| crystal | space group | functional | result |
|---|---|---|---|
| orthorhombic Bi2Se3 | Pnma | DFT (PBE) | volume of the conventional unit cell (20 atoms) 605.8 Å³ |
| orthorhombic rubidium tin oxide (Rb₂Sn₂O₃) | Pmma, #51 | DFT (r2SCAN) | volume of the conventional unit cell 327.7 Å³; number of atoms in the cell 14 |
| pyrite-type PdSe₂ | - | DFT (PBEsol) | volume of the conventional unit cell (Z = 4) 232.7 Å³ |
| α-GeTe | - | DFT (PBE) | volume of the conventional unit cell (hexagonal axes, Z = 3) 167.2 Å³ |
| orthorhombic Nb-W-Mo compound NbW₂Mo | Immm, #71 | SCAN+rVV10 | volume of the conventional unit cell 128.3 Å³; number of atoms in the cell 8 |
| orthorhombic titanium tantalum nitride (TiTaN₃) | Ibca, #73 | DFT (r2SCAN) | volume of the conventional unit cell 885.6 Å³; number of atoms in the cell 80; volume per atom 11.07 Å³ |
| orthorhombic magnesium scandium zirconium nitride (MgScZrN₃) | Cmcm, #63 | DFT (r2SCAN) | volume of the conventional unit cell 274.1 Å³; number of formula units Z 4 |
| trigonal rubidium silver chloride (RbAgCl₂) | P3̄m1, #164 | PET-OMat-S (machine-learned potential) | volume of the conventional unit cell 114.1 Å³; number of formula units Z 1; volume per atom 28.51 Å³ |
| rhombohedral lithium manganese rhenium oxide (LiMn₂ReO₆) | R3, #146 | PBE+U | volume of the conventional unit cell (hexagonal axes) 339.0 Å³; number of atoms in the cell 30; volume per atom 11.30 Å³ |
| cubic cesium lithium manganese chloride (Cs₂LiMnCl₆) | Fm3̄m, #225 | optPBE-vdW | volume of the conventional unit cell 1053 Å³; number of atoms in the cell 40 |
| zinc-blende MgSe | - | DFT (PBEsol) | volume of the conventional unit cell (8 atoms) 209.4 Å³; volume per atom 26.18 Å³ |
| orthorhombic Nb-In compound Nb₃In | Cmmm, #65 | DFT (PBEsol) | volume of the conventional unit cell 147.1 Å³; number of formula units Z 2; volume per atom 18.39 Å³ |
| C2H6Cd3I6N2O2 | Pnnm | r2SCAN+rVV10 | volume of the conventional unit cell 910.1 Å³; number of atoms in the cell 42 |
| monoclinic Al3 Au3 S5 Se1 | Cm, #8 | HISS | volume of the conventional unit cell 474.2 Å³; number of atoms in the cell 24; volume per atom 19.76 Å³ |
| orthorhombic cesium nickel arsenide (Cs₂NiAs₂) | Pmma, #51 | DFT (r2SCAN) | volume of the conventional unit cell 359.4 Å³; number of atoms in the cell 10 |
| monoclinic Bi2 O7 Si2 | P2₁/m, #11 | DFT (r2SCAN) | volume of the conventional unit cell 306.9 Å³; number of formula units Z 2; volume per atom 13.95 Å³ |